First-principles data

cubic Y3AlN (Pm-3m) by r2SCAN → charge-current spin polarization P_j (majority spin positive) 0.00 %, smallest principal plasma frequency 3.21 eV, largest principal plasma frequency 3.21 eV, resistivity scaling figure of merit ρ_0 × λ 22.4 10⁻¹⁶ Ω m², best-axis resistivity scaling figure of merit ρ_0 × λ 22.4 10⁻¹⁶ Ω m², ρλ figure of merit along the least favorable axis 22.4 10⁻¹⁶ Ω m²
orthorhombic Rb2LaNb2O7 (Cmcm) by r2SCAN → charge-current spin polarization P_j (majority spin positive) 0.00 %, smallest principal plasma frequency 0.05 eV, largest principal plasma frequency 2.94 eV, resistivity scaling figure of merit ρ_0 × λ 49.3 10⁻¹⁶ Ω m², best-axis resistivity scaling figure of merit ρ_0 × λ 32.1 10⁻¹⁶ Ω m², rms Fermi velocity 5.66 10⁵ m/s